Calculated properties

r2SCAN run on VMo3 (space group Fm-3m, #225) finished: minimum over directions of the phonon-limited resistivity ρ at 300 K (r2SCAN, with SOC correction if any) = 4.89 μΩ cm